Calculated properties

Sc2CoAgSn2 in P3m1 / DFT-r2SCAN / net moment per formula unit: 0.00 μB